[rVV10] titanium(IV) sulfide (space group R3m, #160), in the TiSe₂ lattice: lowest optical phonon at the zone centre (negative if imaginary) = -56.44 cm⁻¹
[PET-OMat-S (machine-learned potential)] In₅B₂Sb₇ (space group I-4m2, #119): lowest optical phonon at the zone centre (negative if imaginary) = 25.99 cm⁻¹